Simulation summary

Hf2PtS4Se2 (P3m1); HSE06+D3(BJ); calculated smallest direct gap 1.684 eV; shear modulus (Hill average) 35.44 GPa; Young's modulus (Hill average) 86.12 GPa; elastic constant C11 165.8 GPa; elastic constant C12 36.36 GPa; elastic constant C13 17.46 GPa